- Sc2CH2 (space group P-3m1, no. 164): r²SCAN+rVV10 volume 10.7 Å³ per atom
- Au2ZnSn2 (space group P21/m, no. 11): r2SCAN meta-GGA elastic constant (C46) 3.1 GPa